First-principles data

With r2SCAN, we obtain for ZrCo3B in Pm-3m an average QTAIM atomic volume of Zr of 12.7 Å^3, an average QTAIM atomic volume of Co of 12.5 Å^3 and an average QTAIM atomic volume of B of 7.5 Å^3.